Simulation summary

* K3Cu2CoF9 (P4/mmm): r²SCAN+U energy above hull 18 meV/atom, states at Fermi level 0.15 per eV per atom, unenhanced Sommerfeld coefficient 5.4 mJ/(mol K²), density 4.02 g/cm³
* Sr₂PdPt₄Sb₃ (P4̄m2, #115): r2SCAN meta-GGA energy above hull 24 meV/atom, cohesive energy 4.60 eV/atom, states at Fermi level 0.50 per eV per atom, unenhanced Sommerfeld coefficient 11.8 mJ/(mol K²), density 10.59 g/cm³, formation energy with spin-orbit coupling -0.761 eV/atom
* YScIn₂ (P4/mmm, #123): r2SCAN meta-GGA energy above hull 20 meV/atom, cohesive energy 3.80 eV/atom, states at Fermi level 0.60 per eV per atom, unenhanced Sommerfeld coefficient 5.68 mJ/(mol K²), density 6.19 g/cm³
* Ba₂TiNbO₆ (Fm3̄m, #225): r²SCAN+U energy above hull 0.0 meV/atom, states at Fermi level 0.24 per eV per atom, unenhanced Sommerfeld coefficient 5.5 mJ/(mol K²), density 6.39 g/cm³
* Ti₂Se₃ (R3̄c, #167): r2SCAN meta-GGA energy above hull 51 meV/atom, cohesive energy 4.70 eV/atom, states at Fermi level 0.21 per eV per atom, unenhanced Sommerfeld coefficient 2.45 mJ/(mol K²), density 5.27 g/cm³
* PbBiOsO₆ (P3̄1c, #163): r2SCAN meta-GGA energy above hull 39 meV/atom, cohesive energy 4.51 eV/atom, states at Fermi level 0.32 per eV per atom, unenhanced Sommerfeld coefficient 6.84 mJ/(mol K²), density 8.66 g/cm³, formation energy with spin-orbit coupling -1.060 eV/atom
* Mg₃InGa₁₂ (P4/mmm, #123): r2SCAN meta-GGA energy above hull 98 meV/atom, cohesive energy 2.59 eV/atom, states at Fermi level 0.33 per eV per atom, unenhanced Sommerfeld coefficient 12.5 mJ/(mol K²), density 5.78 g/cm³
* Mg5Pd2Sn2 (Cmce): r2SCAN meta-GGA energy above hull 126 meV/atom, cohesive energy 2.92 eV/atom, states at Fermi level 0.41 per eV per atom, unenhanced Sommerfeld coefficient 8.64 mJ/(mol K²), density 5.06 g/cm³, formation energy with spin-orbit coupling -0.334 eV/atom
* Ba₄Ir₃O₁₀ (Cmce, #64): r2SCAN meta-GGA energy above hull 0.0 meV/atom, cohesive energy 5.38 eV/atom, states at Fermi level 0.07 per eV per atom, unenhanced Sommerfeld coefficient 2.7 mJ/(mol K²), density 8.41 g/cm³, formation energy with spin-orbit coupling -1.986 eV/atom; vs expt.: Ba4Ir3O10 (P21/c): Sommerfeld coefficient = 17 mJ/(mol K²) (insulator, linear term from 0.2 to 2.5 K)
* CaFeGe₂ (P2₁/m, #11): r2SCAN meta-GGA energy above hull 100 meV/atom, cohesive energy 3.96 eV/atom, states at Fermi level 0.31 per eV per atom, unenhanced Sommerfeld coefficient 2.92 mJ/(mol K²), density 5.25 g/cm³
* Ca4Ga3Al (Pmm2): r2SCAN meta-GGA energy above hull 18 meV/atom, cohesive energy 3.02 eV/atom, states at Fermi level 0.45 per eV per atom, unenhanced Sommerfeld coefficient 8.40 mJ/(mol K²), density 3.14 g/cm³
* Cu₄AuZn₈ (I4/mmm, #139): r2SCAN meta-GGA energy above hull 63 meV/atom, cohesive energy 2.45 eV/atom, states at Fermi level 0.18 per eV per atom, unenhanced Sommerfeld coefficient 5.5 mJ/(mol K²), density 9.11 g/cm³, formation energy with spin-orbit coupling -0.079 eV/atom
* Li₄CoH₆ (P4/mnc, #128): r2SCAN meta-GGA energy above hull 36 meV/atom, cohesive energy 2.65 eV/atom, states at Fermi level 0.07 per eV per atom, unenhanced Sommerfeld coefficient 1.8 mJ/(mol K²), density 1.69 g/cm³
* Li₃Ce₂PaS₆ (C2/m, #12): r2SCAN meta-GGA energy above hull 64 meV/atom, cohesive energy 4.98 eV/atom, states at Fermi level 0.51 per eV per atom, unenhanced Sommerfeld coefficient 14.5 mJ/(mol K²), density 4.54 g/cm³, formation energy with spin-orbit coupling -1.912 eV/atom
* FeNi₁₂Si₃ (P4/mmm, #123): r2SCAN meta-GGA energy above hull 12 meV/atom, cohesive energy 5.00 eV/atom, states at Fermi level 0.51 per eV per atom, unenhanced Sommerfeld coefficient 19.4 mJ/(mol K²), density 8.33 g/cm³
* W₃Al (Cmcm, #63): r2SCAN meta-GGA energy above hull 78 meV/atom, cohesive energy 6.88 eV/atom, states at Fermi level 0.25 per eV per atom, unenhanced Sommerfeld coefficient 2.36 mJ/(mol K²), density 15.45 g/cm³, formation energy with spin-orbit coupling 0.002 eV/atom
* Zr₄Ag (I4/mmm, #139): r2SCAN meta-GGA energy above hull 30 meV/atom, cohesive energy 5.15 eV/atom, states at Fermi level 0.79 per eV per atom, unenhanced Sommerfeld coefficient 9.35 mJ/(mol K²), density 7.15 g/cm³
* ordered Hf₀.₇₅Ti₀.₂₅ (Imm2, #44): r2SCAN meta-GGA energy above hull 42 meV/atom, cohesive energy 5.91 eV/atom, states at Fermi level 0.72 per eV per atom, unenhanced Sommerfeld coefficient 1.70 mJ/(mol K²), density 11.45 g/cm³, formation energy with spin-orbit coupling 0.032 eV/atom
* LuOsPO (P4/nmm, #129): r2SCAN meta-GGA energy above hull 64 meV/atom, cohesive energy 6.66 eV/atom, states at Fermi level 0.18 per eV per atom, unenhanced Sommerfeld coefficient 1.76 mJ/(mol K²), density 11.36 g/cm³, formation energy with spin-orbit coupling -1.977 eV/atom
* LaMgPd5P2 (P4/mmm): r2SCAN meta-GGA energy above hull 3 meV/atom, cohesive energy 4.56 eV/atom, states at Fermi level 0.22 per eV per atom, unenhanced Sommerfeld coefficient 4.68 mJ/(mol K²), density 8.49 g/cm³
* Zr₃NbSb (C2/m, #12): r2SCAN meta-GGA energy above hull 111 meV/atom, cohesive energy 5.56 eV/atom, states at Fermi level 0.97 per eV per atom, unenhanced Sommerfeld coefficient 11.45 mJ/(mol K²), density 7.49 g/cm³, formation energy with spin-orbit coupling -0.350 eV/atom
* WPt₂ (Cmcm, #63): r2SCAN meta-GGA energy above hull 5 meV/atom, cohesive energy 6.79 eV/atom, states at Fermi level 0.38 per eV per atom, unenhanced Sommerfeld coefficient 2.67 mJ/(mol K²), density 20.89 g/cm³, formation energy with spin-orbit coupling -0.315 eV/atom
* Mg₄In₇Bi (C2/m, #12): r2SCAN meta-GGA energy above hull 80 meV/atom, cohesive energy 2.22 eV/atom, states at Fermi level 0.37 per eV per atom, unenhanced Sommerfeld coefficient 10.4 mJ/(mol K²), density 6.17 g/cm³, formation energy with spin-orbit coupling -0.056 eV/atom
* CaLa₃Pt₃ (R3̄, #148): r2SCAN meta-GGA energy above hull 41 meV/atom, cohesive energy 5.48 eV/atom, states at Fermi level 0.71 per eV per atom, unenhanced Sommerfeld coefficient 11.69 mJ/(mol K²), density 8.64 g/cm³, formation energy with spin-orbit coupling -1.031 eV/atom
* Zr₂Zn₂In (P4/mbm, #127): r2SCAN meta-GGA energy above hull 47 meV/atom, cohesive energy 3.71 eV/atom, states at Fermi level 0.42 per eV per atom, unenhanced Sommerfeld coefficient 5.00 mJ/(mol K²), density 7.49 g/cm³
* Y₄Ni₂In₅ (P2/m, #10): r2SCAN meta-GGA energy above hull 55 meV/atom, cohesive energy 3.98 eV/atom, states at Fermi level 0.60 per eV per atom, unenhanced Sommerfeld coefficient 15.5 mJ/(mol K²), density 6.77 g/cm³
* VMoFe2 (P4/mmm): r2SCAN meta-GGA energy above hull 186 meV/atom, cohesive energy 4.83 eV/atom, states at Fermi level 0.63 per eV per atom, unenhanced Sommerfeld coefficient 5.88 mJ/(mol K²), density 8.12 g/cm³
* Ba₅ZnI₄ (I4/m, #87): r²SCAN+rVV10 energy above hull 0.0 meV/atom, cohesive energy 3.17 eV/atom, states at Fermi level 0.61 per eV per atom, unenhanced Sommerfeld coefficient 14.4 mJ/(mol K²), density 4.98 g/cm³, formation energy with spin-orbit coupling -1.302 eV/atom
* Ca2Ni6SiP (R-3m): r2SCAN meta-GGA energy above hull 90 meV/atom, cohesive energy 4.47 eV/atom, states at Fermi level 0.46 per eV per atom, unenhanced Sommerfeld coefficient 10.8 mJ/(mol K²), density 5.35 g/cm³
* YCu₅Al₇ (Imm2, #44): r2SCAN meta-GGA energy above hull 0.0 meV/atom, cohesive energy 4.13 eV/atom, states at Fermi level 0.23 per eV per atom, unenhanced Sommerfeld coefficient 7.2 mJ/(mol K²), density 5.21 g/cm³
* MgCoSn (P4/nmm, #129): r2SCAN meta-GGA energy above hull 85 meV/atom, cohesive energy 3.28 eV/atom, states at Fermi level 0.42 per eV per atom, unenhanced Sommerfeld coefficient 2.97 mJ/(mol K²), density 6.03 g/cm³, formation energy with spin-orbit coupling -0.045 eV/atom
* Hf₆PtTe₂ (P6̄2m, #189): r2SCAN meta-GGA energy above hull 45 meV/atom, cohesive energy 6.00 eV/atom, states at Fermi level 0.45 per eV per atom, unenhanced Sommerfeld coefficient 9.45 mJ/(mol K²), density 13.3 g/cm³, formation energy with spin-orbit coupling -0.625 eV/atom